Calculated properties

Sr$_{4}$ZrRu$_{3}$O$_{12}$ (P2$_{1}$/c, #14) by DFT-r2SCAN => unit cell volume 502.8 Å³, number of formula units Z 2
Ta$_{2}$WAl (P4/mmm, #123) by optB88-vdW => unit cell volume (Z = 1) 67.91 Å³, volume per atom 16.98 Å³